compound	functional	remark	result
Pbcn FeAl3Si2(001) on Fm-3m BaO(100)	r2SCAN+rVV10	this method failed a lab check: work of separation	work of separation W_sep 1.40 J/m^2
orthorhombic BaSiN2 (010)/hexagonal GaN (11-20) junction	r2SCAN+rVV10	-	work of separation W_sep 0.514 J/m^2; minimum distance across the interface d_min 3.09 Å; interface dipole Δ -1.80 eV
orthorhombic SiS2 (010)/tetragonal K2MgH4 (001) junction	r2SCAN+rVV10	-	work of separation W_sep 0.164 J/m^2; minimum distance across the interface d_min 3.55 Å; interface dipole Δ 0.105 eV
cubic Sr3SnO (110)/orthorhombic Cu2SnTe3 (010) junction	r2SCAN+rVV10	-	work of separation W_sep 1.27 J/m^2; minimum distance across the interface d_min 2.84 Å; Φ(Sr3SnO) − Φ(Cu2SnTe3) -2.60 eV
tetragonal BiOI (001)/cubic GaAs (100) junction	r2SCAN+rVV10	-	work of separation W_sep 0.337 J/m^2; minimum distance across the interface d_min 3.34 Å
Pnma IrGe(011) on Im-3m K(110)	r2SCAN+rVV10	-	work of separation W_sep 1.24 J/m^2; minimum distance across the interface d_min 3.15 Å; Φ(IrGe) − Φ(K) 2.39 eV
Pbcn Mo2C(111) on Pnnm OsSb2(010)	r2SCAN+rVV10	this method failed a lab check: work of separation	work of separation W_sep 2.87 J/m^2
tetragonal HgCdTe2 (001) [zincblende (100)]/hexagonal InGaO3 (10-12) junction	r2SCAN+rVV10	-	work of separation W_sep 0.424 J/m^2; minimum distance across the interface d_min 2.55 Å; interface dipole Δ -1.03 eV
hexagonal AlN (11-20)/orthorhombic LaCrO3 (110) junction	r2SCAN+rVV10	-	work of separation W_sep 2.18 J/m^2; minimum distance across the interface d_min 1.79 Å; interface dipole Δ 1.56 eV
cubic LaNi2 (111)/orthorhombic PdSi (101) junction	r2SCAN+rVV10	-	work of separation W_sep 2.56 J/m^2; minimum distance across the interface d_min 2.24 Å; Φ(LaNi2) − Φ(PdSi) -1.79 eV
cubic Fe3Si (110)/cubic Co3O4 (110) junction	r2SCAN+rVV10	this method failed a lab check: work of separation	work of separation W_sep 2.39 J/m^2
Fd-3m Si(100) on Fm-3m HfO2(110)	r2SCAN+rVV10	-	work of separation W_sep 1.70 J/m^2; minimum distance across the interface d_min 1.66 Å; interface dipole Δ 2.13 eV
monoclinic HfZrO4 (001) [ferroelectric hafnia (100)]/cubic BaSe (100) junction	r2SCAN+rVV10	-	work of separation W_sep 0.88 J/m^2; minimum distance across the interface d_min 2.59 Å; interface dipole Δ 1.82 eV
cubic BaF2 (111)/orthorhombic PdP2O6 (210) junction	r2SCAN+rVV10	-	work of separation W_sep 1.13 J/m^2; minimum distance across the interface d_min 1.98 Å; interface dipole Δ -1.86 eV
cubic Pd (111)/trigonal SrMg2Sb2 (0001) junction	r2SCAN+rVV10	this method failed a lab check: work of separation	work of separation W_sep 2.23 J/m^2
cubic CdTe (100)/cubic RbCl (100) junction	r2SCAN+rVV10	-	work of separation W_sep 0.32 J/m^2; minimum distance across the interface d_min 2.74 Å; interface dipole Δ 1.02 eV